A two-dimensional (2D) nanosheet of ZrHfSe₂Te₂ in No. 6 (1 ML) was studied in r2SCAN+D3(BJ), where its cleavage energy equals 0.34 J/m².

Within r2SCAN+U, Ba2LaFe3O9 in P-3m1 is found to have a field gradient Vzz (Ba) of 3.02 ×10²¹ V/m², a field gradient's asymmetry (Ba) of 0.00, a quadrupole coupling size (Ba) of 17.2 MHz, a highest NQR line (Ba) of 8.62 MHz, a field gradient Vzz (La) of -7.08 ×10²¹ V/m² and a field gradient's asymmetry (La) of 0.00.

Within r2SCAN+U, Mn2HfF8 in C2/m is found to have an elastic constant (C44) of 21.6 GPa, an elastic constant (C55) of 15.5 GPa, an elastic constant (C66) of 13.8 GPa, an elastic constant (C15) of -34.4 GPa, an elastic constant (C25) of -15.0 GPa and an elastic constant (C35) of -18.4 GPa.

C₁₂H₈O₁₀P₂W₂ in No. 2 was studied in r2SCAN+rVV10, where its elastic constant (C24) equals 0.5 GPa, its elastic constant (C25) equals -1.0 GPa, its elastic constant (C26) equals -3.8 GPa, its elastic constant (C34) equals 1.5 GPa, its elastic constant (C35) equals -2.6 GPa and its elastic constant (C36) equals -1.5 GPa.